DFT results

Task: estimate the HSE06 + spin-orbit coupling result for negative charge carriers (e⁻) in Na3AlH2P2O9 [C2/m].
Answer: S at carrier concentration 1e+18 cm⁻³ and T = 300 K -410 uV/K, S at carrier concentration 1e+19 cm⁻³ and T = 300 K -218 uV/K and S at carrier concentration 1e+20 cm⁻³ and T = 300 K -71 uV/K

Q: What does r2SCAN+U shifted to the HSE06 gap give for C-type CrP3O9 [Cc]?
A: The zero-frequency electronic refractive index is 1.65, the optical permittivity ε_opt is 2.71, the 589 nm refractive index is 1.66, the optical birefringence (λ → ∞) is 0.026, the birefringence at 589 nm is 0.029 and the Abbe number Vd is 59.

Task: estimate the r2SCAN+U result for Ba2CuMnP4O14 [P1].
Answer: antiferromagnetic-to-paramagnetic transition temperature 11 K, T_ord (mean field) 54 K, Curie–Weiss θ -17 K, magnon band width 32 meV, maximum spin-wave velocity 2.7 km s⁻¹ and min. magnon speed 0.17 km s⁻¹

Task: estimate the N12 result for In2Cs3I5 [C2/m].
Answer: calculated bandgap energy 2.5 eV

Task: estimate the SCAN+rVV10 result for GaBN2 [P-4m2] (uniaxial strain ∥ [110]: -1%) (remark: doubtful: the result may have an error that comes from the set-up or the analysis).
Answer: electron effective mass m* 0.46 m_e

Task: estimate the r²SCAN result for Mn3Fe5 [Cmmm].
Answer: volume 12 Å3/atom

Task: estimate the r²SCAN result for Ti6C3ON2 [C2/m].
Answer: reflectivity at 450 nm 31 %, reflectivity at 550 nm 29 %, reflectivity at 633 nm 36 % and reflectivity at 650 nm 39 %

Task: estimate the r²SCAN result for Mg2RhSi2 [C2/m].
Answer: volume-specific absorption cross-section σ_abs/V of a small sphere in H₂O (400–700 nm) 15 μm²/μm³ and volume-specific absorption cross-section σ_abs/V of a small sphere in H₂O (700–1350 nm) 6.3 μm²/μm³

Task: estimate the HSE06 result for aluminum-site silicon next to aluminum-site gallium in wurtzite AlN [P63mc].
Answer: metastable (-/0) acceptor level above the valence band 5.20 eV and metastable (-/0) acceptor level below the conduction band 0.40 eV

Q: What does HSE06 give for BaZn2P2O8 [P21/c]?
A: The calculated bandgap energy is 6.1 eV.

Q: What does r2SCAN+rVV10 with HSE06 band edges give for a B2 VTc(110) contact to orthorhombic Si2CN4(100) (remark: this method failed a lab check: a barrier's change between two metals on one substrate)?
A: The electron Schottky barrier is 3.03 eV and the hole Schottky barrier is 2.74 eV.

Task: estimate the DD-r2SCANH result for NbAlO4 [F-43m] (pressurized to 8 GPa).
Answer: calculated bandgap energy 9.3 eV